La2RuZnC (P4/mmm) by r2SCAN meta-GGA => unscreened Drude plasma energy 3.86 eV, minimum unscreened ħω_p over polarizations 3.76 eV, quasi-static Q_LSPR (−ε1/ε2) at 633 nm 0.32, αs (opaque sample) 43 %, fraction of daylight transmitted by a 10-nm-thick film 30 %
Pd5Cu2In (I4/mmm) by r2SCAN meta-GGA => unscreened Drude plasma energy 4.58 eV, minimum unscreened ħω_p over polarizations 4.42 eV, quasi-static Q_LSPR (−ε1/ε2) at 633 nm 0.53, αs (opaque sample) 33 %, fraction of daylight transmitted by a 10-nm-thick film 26 %, energy width ΔE of the hyperbolic window 0.00 eV
Ag2Zn (I4/mmm) by r2SCAN meta-GGA => unscreened Drude plasma energy 9.17 eV, minimum unscreened ħω_p over polarizations 9.01 eV, quasi-static Q_LSPR (−ε1/ε2) at 633 nm 6.9, αs (opaque sample) 12 %, fraction of daylight transmitted by a 10-nm-thick film 51 %, energy width ΔE of the hyperbolic window 0.00 eV
Y4C2TeS (P-6m2) by r2SCAN meta-GGA => unscreened Drude plasma energy 1.57 eV, minimum unscreened ħω_p over polarizations 0.55 eV, lowest plasmon energy 0.55 eV, width of the transparent region above the plasmon frequency 0.00 eV, αs (opaque sample) 68 %, fraction of daylight transmitted by a 10-nm-thick film 46 %
Ba3Au4Sn4 (Immm) by r2SCAN meta-GGA => unscreened Drude plasma energy 3.41 eV, minimum unscreened ħω_p over polarizations 2.01 eV, lowest plasmon energy 10.66 eV, quasi-static Q_LSPR (−ε1/ε2) at 633 nm 0.42, αs (opaque sample) 43 %, fraction of daylight transmitted by a 10-nm-thick film 39 %
Hf4ZnPN2 (P-6m2) by r2SCAN meta-GGA => unscreened Drude plasma energy 3.36 eV, minimum unscreened ħω_p over polarizations 2.74 eV, lowest plasmon energy 17.79 eV, αs (opaque sample) 44 %, fraction of daylight transmitted by a 10-nm-thick film 25 %, energy width ΔE of the hyperbolic window 0.00 eV
CaSc2Zn3 (P4/mmm) by r2SCAN meta-GGA => unscreened Drude plasma energy 4.02 eV, minimum unscreened ħω_p over polarizations 2.81 eV, lowest plasmon energy 12.63 eV, quasi-static Q_LSPR (−ε1/ε2) at 633 nm 0.08, αs (opaque sample) 44 %, fraction of daylight transmitted by a 10-nm-thick film 33 %
Mg2Ni2Zn (Immm) by r2SCAN meta-GGA => unscreened Drude plasma energy 5.67 eV, minimum unscreened ħω_p over polarizations 5.00 eV, lowest plasmon energy 11.86 eV, quasi-static Q_LSPR (−ε1/ε2) at 633 nm 0.39, αs (opaque sample) 36 %, fraction of daylight transmitted by a 10-nm-thick film 28 %
YCo2As2 (I4/mmm) by r2SCAN meta-GGA => unscreened Drude plasma energy 4.18 eV, minimum unscreened ħω_p over polarizations 3.73 eV, lowest plasmon energy 18.65 eV, αs (opaque sample) 49 %, fraction of daylight transmitted by a 10-nm-thick film 31 %, energy width ΔE of the hyperbolic window 0.00 eV
Sc2PdZn (P4/mmm) by r2SCAN meta-GGA => unscreened Drude plasma energy 5.09 eV, minimum unscreened ħω_p over polarizations 4.92 eV, lowest plasmon energy 12.67 eV, quasi-static Q_LSPR (−ε1/ε2) at 633 nm 0.36, αs (opaque sample) 42 %, fraction of daylight transmitted by a 10-nm-thick film 44 %
Mn2CuSb3 (P-4m2) by r2SCAN meta-GGA => unscreened Drude plasma energy 4.87 eV, minimum unscreened ħω_p over polarizations 3.67 eV, lowest plasmon energy 16.36 eV, quasi-static Q_LSPR (−ε1/ε2) at 633 nm 0.33, αs (opaque sample) 36 %, fraction of daylight transmitted by a 10-nm-thick film 22 %
CoRuP4 (P2/m) by r2SCAN meta-GGA => unscreened Drude plasma energy 2.19 eV, minimum unscreened ħω_p over polarizations 1.56 eV, lowest plasmon energy 22.81 eV, interband transition threshold 0.52 eV, αs (opaque sample) 58 %, fraction of daylight transmitted by a 10-nm-thick film 30 %